We ran DFT (r2SCAN) on monoclinic Hf₂ZnZr (P2/m) and found that its unit cell volume is 163.5 Å³ and its number of formula units Z is 2.

When monoclinic HgO₂Tl₂ (C2/m) is calculated with r2SCAN+rVV10, the unit-cell volume is 209.5 Å³ and the number of atoms in the cell is 10.

We ran DFT-PBEsol on Ti3Mo (Cmcm) and found that its cell volume is 255.2 Å³, its number of formula units Z is 4 and its volume per atom is 15.95 Å³.

When hexagonal Al₃BC (P6₃cm) is calculated with HSEsol, the unit-cell volume is 357.0 Å³, the number of atoms in the cell is 30 and the volume per atom is 11.90 Å³.

We ran PET-OMat-S (machine-learned potential) on LiGaSSe (Pmn21) and found that its cell volume V is 178.7 Å³ and its number of formula units Z is 2.

When Y7Ir5Te8 (Amm2) is calculated with r2SCAN+rVV10, the conventional cell volume is 1059 Å³, the number of formula units Z is 2 and the volume per atom is 26.48 Å³.

We ran DFT-PBEsol on rock-salt SnTe (Fm-3m) and found that its cell volume (Z = 4) is 248.7 Å³.

When monoclinic La₂O₁₂Ta₂Y₃ (C2/m) is calculated with DFT (r2SCAN), the unit cell volume is 540.6 Å³ and the number of atoms in the cell is 38.